Simulation summary

| Formula | Symmetry | System | Method | Result |
|---|---|---|---|---|
| MgZr2Pt2 | No. 127 | neutral Zr monovacancy (VZr), calculated in a cell of 30 atoms | rev-vdW-DF2 | D(E) averaged from about 0.4 eV below to about 0.4 eV above EF 0.710 states/eV per atom |
| Sn2GePb5 | No. 35 | biaxial ε∥ = +2%, (001) plane | HSE03 | computed E_gap 0.00 eV |